DFT results

With r²SCAN, we obtain for Nb3Ta2Hf (P4/mmm, No. 123) an ε1 at 633 nm of -7.0 and an imaginary part of the relative permittivity at 633 nm of 12.

With r²SCAN, we obtain for PdCa3Ge3 (Cmcm, No. 63) a calculated density of 4.70 g cm⁻³, a decomposition energy (negative if stable) of 40 meV per atom, an atomisation energy per atom of 3.89 eV atom⁻¹ and a density of states at the Fermi energy of 0.34 per eV per atom.

With r²SCAN, we obtain for In3Ta3O6(BO3)2 (P-62m) a mean optical dielectric constant of 5.37.

With r²SCAN+SOC, we obtain for AlIn5As2Sb4 (P3m1, No. 156) (biaxial ε∥ = -2%, (0001) plane) (remark: doubtful: so small a gap may close between the k-points) a calculated electronic band gap of 0.0 eV.

With r²SCAN with HSE06 band edges, we obtain for lithium replacing strontium (Li(Sr)) in distrontium zinc disilicate (P-421m, No. 113) (at the chemical potential limit most favorable to the defect) (remark: further charges may be stable) a ΔEf(q = 0) with the Fermi energy at the VBM of 2.31 eV and a ΔEf(q = -1) with the Fermi energy at the VBM of 3.54 eV.

Calculations on lithium lanthanum polyphosphate (C2/c, No. 15) with r²SCAN yield a C44 of 36.7 GPa, a C55 of 26.4 GPa, a C66 of 23.7 GPa, a C15 of 8.6 GPa, a C25 of 3.9 GPa and a C35 of 16.8 GPa.

Calculations on KRbS (Pnma, No. 62) (temp. 300 K) with r²SCAN+rVV10 yield a phonon frequency below which 50% of the heat is carried of 33 1/cm and a phonon frequency below which 90% of the heat is carried of 136 1/cm.

Calculations on GdCr4Al8 (I4/mmm) with r²SCAN yield a logarithmic derivative of the magnetic moment with respect to volume of 0.67 and a B of 95.9 GPa.